DFT results

Formula & Symmetry & Theory & Mean distance from the Cr site to its 4 nearest neighbours [Å] \\
\hline
monoclinic LaCrO₄ & No. 15 & r2SCAN meta-GGA & 1.717 \\